formula	space group	method	calculated fundamental gap from G0W0 without electron–hole interaction [eV]
Ba3Mo2O9	R-3c	G₀W₀@r2SCAN, before the exciton	4.78